Q: What does r2SCAN give for Sr4GaTaO8 (Cmmm)?
A: The ΔE_hull is 0.0 meV/atom, the E_coh per atom is 5.95 eV per atom, the density is 6.21 g/cc and the formation energy per atom including spin-orbit coupling is -3.042 eV per atom.

Q: What does r2SCAN give for Ba3Ca2Ag3 (Cmcm, no. 63)?
A: The ΔE_hull is 23 meV/atom, the E_coh per atom is 2.56 eV per atom and the density is 4.52 g/cc.

Q: What does r²SCAN+rVV10 give for AsTeSe (C2/m)?
A: The ΔE_hull is 38 meV/atom, the E_coh per atom is 2.80 eV per atom, the density is 5.52 g/cc and the formation energy per atom including spin-orbit coupling is -0.038 eV per atom.

Q: What does r2SCAN give for Ba3GdIrO6 (R-3c, no. 167)?
A: The ΔE_hull is 0.0 meV/atom, the E_coh per atom is 5.79 eV per atom, the density is 7.93 g/cc and the formation energy per atom including spin-orbit coupling is -2.675 eV per atom.

Task: estimate the r²SCAN+rVV10 result for Cs2USe2Br2 (I4/mmm, no. 139).
Answer: ΔE_hull 48 meV/atom, E_coh per atom 4.06 eV per atom, density 4.94 g/cc and formation energy per atom including spin-orbit coupling -1.776 eV per atom

Task: estimate the r2SCAN result for Pb5(PO4)3F (P63/m, no. 176).
Answer: ΔE_hull 0.0 meV/atom, E_coh per atom 4.94 eV per atom, density 7.08 g/cc and formation energy per atom including spin-orbit coupling -2.028 eV per atom

Task: estimate the r²SCAN+rVV10 result for Rb3InBr4 (I4/mmm).
Answer: ΔE_hull 28 meV/atom, E_coh per atom 3.03 eV per atom and density 3.70 g/cc

Q: What does r2SCAN give for CaPbF6 (Fm-3m)?
A: The ΔE_hull is 8 meV/atom, the E_coh per atom is 4.17 eV per atom, the density is 3.74 g/cc and the formation energy per atom including spin-orbit coupling is -2.863 eV per atom.